Simulation summary

Calculations on InVBr₂F (space group P4/mmm) with r2SCAN+U shifted to the HSE06 gap yield a calculated E_onset − Eg of 0.65 eV, a direct optical absorption onset E_onset at 10 μm⁻¹ of 3.35 eV, a direct contribution to the absorption coefficient at 589 nm of 0.066 per μm and a photovoltaic efficiency limit of a 0.5 μm film from direct optical transitions of 11.3 %.
Calculations on HfZr₂Pt₃In₃ (space group Amm2) with PET-OMAD-S (machine-learned potential) (remark: without LO-TO splitting) yield a highest Γ-point phonon frequency of 204 cm-1.
In the lab, bulk InP (zincblende, F-43m) shows a band gap of 1.42 eV (0 K). Calculations on the (110) surface of zinc-blende InP (space group F-43m) (14.5 Å film) with DFT-HSE06 yield a calculated band-gap energy of 1.7 eV.
Calculations on Hf2SnF11 (space group Ibam) with DFT-r2SCAN yield an energy above the convex hull of 112 meV per atom, a crystal binding energy relative to isolated atoms of 5.38 eV/atom, a calculated density of 5.73 g/cc and a formation energy per atom including spin-orbit coupling of -3.538 eV/atom.
Calculations on Ti6N5 (space group C2/m) with DFT-r2SCAN yield a volume per atom of 10 Å³/atom.
Calculations on TbV₄Fe₈ (space group I4/mmm) with DFT-r2SCAN yield a ρλ along the worst axis of 25.2 ×10⁻¹⁶ Ω m² and a spin polarisation of the current of 58 %.
With r2SCAN with HSE06 band edges, we obtain for V_O in KTaP₂O₆(P₂O₇) (space group P2₁2₁2₁) (4a site at (0.1, 0.4, 0.92)) (remark: further charges may be stable) an E_ZPL (electron capture, initial charge +2) of 2.74 eV, a Franck–Condon relaxation energy on electron trapping by the +2 charge state of 2.11 eV, a mean energy of the phonons coupled to electron capture by a center of charge +2 of 37 meV and a classical barrier for nonradiative electron capture in the +2 charge state of 0.05 eV.
With r2SCAN+rVV10, we obtain for C₈H₁₆N₂O₁₂Se₂V₂ (space group P1̄) an energy offset ΔE to the next same-spin valence band of 0.08 eV.
With DFT-PBEsol, we obtain for AuIn (space group Pnma) a near-Fermi-level density of states (DOS, window half-width ≈ 0.2 eV) of 0.296 states/eV per atom.
Calculations on Ag2GaAlO4 (space group P-3m1) with r2SCAN + SOC yield an intrinsic carrier concentration at 900 K of 2.7e+16 cm^-3.
Calculations on LiEuO₂ (space group Pnma) with DFT-r2SCAN yield an rms displacement of O along the a axis at 298 K of 0.096 Å, an rms displacement of O along the b axis at 298 K of 0.091 Å and an rms thermal displacement of O atoms parallel to c at 298 K of 0.087 Å.
With r2SCAN with HSE06 band edges, we obtain for O on Sb's site in half-Heusler TiCoSb (space group F-43m) (in the growth that favours it most) a formation energy at the VBM for charge state -1 of 6.72 eV, a formation energy at the VBM for charge state -2 of 7.67 eV and a formation energy at the VBM for charge state -3 of 8.79 eV.
Calculations on LiNbO3-type ZnSnO₃ with DFT-PBEsol yield a magnetization M of 0.0 μB per atom.
With DFT-r2SCAN, we obtain for Cl_O in melt-quenched amorphous ZrO (atomic ratio Zr:O = 33.3:66.7) (mean of the individual site values, EF at the valence band top, Δμ = 0 relative to the Cl₂ and O₂ molecules) (remark: the same calculation in HSE06 failed its lab check; a learned potential made the glass) a defect formation enthalpy in charge state +1 of -0.01 eV, a defect formation enthalpy in charge state 0 of 3.60 eV and a defect formation enthalpy in charge state -1 of 7.36 eV.
Calculations on Sr₆P₃N (space group R3̄) with r2SCAN+rVV10 yield an electron DOS effective mass of 0.27 m₀, an effective density of states in the conduction band at 300 K of 3.4e+18 cm^-3, a splitting between the lowest and second-lowest conduction bands of 0.83 eV, an effective mass of a hole (m*h) of 6.5 m₀, a mh* (DOS) of 7.5 m₀ and an effective density of states in the valence band at 300 K of 5.1e+20 cm^-3.
With DFT-PBEsol, we obtain for ZrIr₂Ni (space group P4/mmm) a calculated band-gap energy of 0.0 eV.
With PET-OMAD-S (machine-learned potential), we obtain for SnGeSSe (space group R3m) (remark: without LO-TO splitting) a highest Γ-point phonon frequency of 220 cm-1.
With r2SCANh, we obtain for SrZnTeO₅ (space group C2/c) an enthalpy of formation of -1.9 eV/atom.
With DFT-r2SCAN, we obtain for InB4As2P3 (space group R3m) an enthalpy of formation of -0.1 eV/atom.
With the study of a defect in HSE06 (with r2SCAN+rVV10's lattice and size correction), we obtain for Hᵢ in Nb₄P₂S₂₁ (space group C2) a HSE06 defect acceptor level above the VBM of 0.57 eV, a min(ET − EV, EC − ET) for the deepest defect level in HSE06 of 0.57 eV, an interstitial H donor level below the CBM (HSE06) of 1.68 eV and a formation energy of interstitial H⁺ at the valence band maximum (HSE06, relative to H₂ gas) of 0.68 eV.
With DFT-r2SCAN, we obtain for La₁₆Al₁₃ (space group P6̄2m) a La 5d orbital occupancy per atom of 2.2, a La 5d-band center vs. EF (occupied states) of -1.49 eV, a La 4f orbital occupancy per atom of 0.1, a La 4f-band center vs. EF (occupied states) of -0.98 eV, an Al 3p orbital occupancy per atom of 2.1 and an Al 3p-band center vs. EF (occupied states) of -1.76 eV.
With DFT-r2SCAN, we obtain for SbLaO₃ (space group R3m) a volume per atom of 21 Å³/atom.
Calculations on Ag_Cu (site 2 of 3) in MnPd₄Cu₃ (space group P4/mmm) (1 of 12 replaced) with DFT-r2SCAN (remark: not the ground state) yield a ΔE_sub of 0.3 eV.
Calculations on Ni₃PtGa₂ (space group Cmmm) with DFT-r2SCAN yield a C44 of 60.7 GPa, a C55 of 116 GPa and a C66 of 79.2 GPa.
Calculations on Cr₃Zn (space group Pm3̄n) (double counting: fixed, bands: pbesol, kelvin: 600) with PBEsol+DMFT at 600 K with a fixed double counting yield a magnetic-ion character at the poorer band edge in DMFT, set to 0 if gapless or if a wide band determines the gap of 0.00 %.
Calculations on C₂₆H₂₆Br₂O₂P₂ (space group P1̄) with r2SCAN+rVV10 yield an enthalpy of formation of -0.1 eV/atom.
With r2SCAN + SOC, we obtain for CuPS₃ (space group P4₂/mnm) (remark: The undoped crystal's own electrons and holes change the coefficient by 10 μV/K or more up to 10¹⁸ per cm³ at 900 K, and the second set's often at heavier doping and lower temperature too. Those values hang on the gap, and on giving electrons and holes the same relaxation time. r2SCAN usually makes a gap too narrow) an undoped thermopower S at 900 K with relaxation time inversely proportional to the DOS of 71 μV K⁻¹.
With DFT-r2SCAN, we obtain for Bi2Ti2O7 (space group Ima2) a magnetization M of 0.0 μB per atom.
Calculations on Ga4AlBN6 (space group R3) with DFT-HSE06 yield an electron effective mass m* of 0.28 m₀.
Calculations on BaMnIrP₂ (space group I4̄m2) with DFT-r2SCAN yield a DOS at the Fermi level (SOC included) of 0.29 per eV per atom.
Calculations on MgZr₂Ge₂ (space group P4/mbm) with DFT-r2SCAN yield an imaginary part of the dielectric constant due to interband transitions at 0.5 eV of 40, an imaginary part of the dielectric constant due to interband transitions at 0.75 eV of 34, an imaginary part of the dielectric constant due to interband transitions at 1 eV of 31, an imaginary part of the dielectric constant due to interband transitions at 1.25 eV of 22, an imaginary part of the dielectric constant due to interband transitions at 1.5 eV of 20 and an imaginary part of the dielectric constant due to interband transitions at 2 eV of 20.
Calculations on SrP (space group C2/m) with DFT-PBEsol yield a near-Fermi-level density of states (DOS, window half-width ≈ 0.2 eV) of 0.543 states/eV per atom.